Simulation summary

r2SCAN meta-GGA gives Ba2PdPtSn4 (Amm2) (remark: metallic, and in good metals electrons carry most of the heat) a K/G of 2.81, a P-wave velocity V_P of 3.23 km s⁻¹, a shear wave velocity of 1.59 km s⁻¹, a Debye-averaged speed of sound of 1.78 km s⁻¹, a Debye characteristic temperature of 175 K and a minimum lattice thermal conductivity κ_min of 0.39 W/m·K.
r2SCAN meta-GGA gives La2InAl3 (Fmmm) a CIE L* of 74, a CIE 1976 a* coordinate of 1, a b* value of -2 and a metric chroma C*_ab of 2.